First-principles data

| compound | space group | method | result |
|---|---|---|---|
| trigonal HfSi₃C₄ | P3m1, #156 | r²SCAN | conventional cell volume 186.3 Å³; number of formula units Z 2 |
| Pb5Se4Te | C2/m | PET-OMat-S (machine-learned potential) | conventional cell volume (20 atoms) 621.0 Å³; volume per atom 31.05 Å³ |
| rhombohedral NiCoS₂ | R3̄m, #166 | HSE06 | conventional cell volume (hexagonal axes) 195.1 Å³; number of atoms in the cell 12 |
| Re3P | I-4 | r²SCAN | conventional cell volume (Z = 8) 443.5 Å³; volume per atom 13.86 Å³ |
| orthorhombic SrAl₂S₂Se₂ | Cccm, #66 | WC | conventional cell volume 687.3 Å³; number of formula units Z 4 |
| NiO | P42/mmc | PBEsol | conventional cell volume (Z = 2) 38.40 Å³; volume per atom 9.600 Å³ |
| Li3TlU2Se6 | C2/m | r2SCAN+rVV10 | conventional cell volume 605.3 Å³; number of atoms in the cell 24 |
| LiTlO | R-3m | rev-vdW-DF2 | conventional cell volume (hexagonal axes) 279.0 Å³; number of formula units Z 6 |
| monoclinic Cu2GeS3 | Cc | PBE | conventional cell volume 453.3 Å³; number of atoms in the cell 24 |
| hexagonal Mn₃Pb | P6₃/mmc, #194 | MACE-MPA-0 (machine-learned potential) | conventional cell volume 120.9 Å³; number of atoms in the cell 8; volume per atom 15.11 Å³ |
| monoclinic C₂H₆Hg | P2₁/c, #14 | PET-MAD-S 1.6+D3(BJ) (machine-learned potential) | conventional cell volume 382.9 Å³; number of atoms in the cell 36 |
| tetragonal LaTiO₂S | P4/mmm, #123 | r²SCAN | conventional cell volume (Z = 1) 75.86 Å³; volume per atom 15.17 Å³ |
| tetragonal CaPb₂Zr₃O₉ | P4mm, #99 | PBEsol | conventional cell volume (Z = 1) 214.2 Å³ |
| trigonal CuNiIn₃ | P3m1, #156 | PET-OMat-S (machine-learned potential) | conventional cell volume 94.68 Å³; number of formula units Z 1; volume per atom 18.94 Å³ |
| trigonal Ba₃LaRh₂O₉ | P3̄m1, #164 | r²SCAN | conventional cell volume (15 atoms) 219.9 Å³ |
| trigonal InGeO₃ | P3̄1m, #162 | r²SCAN | conventional cell volume (10 atoms) 146.5 Å³; volume per atom 14.65 Å³ |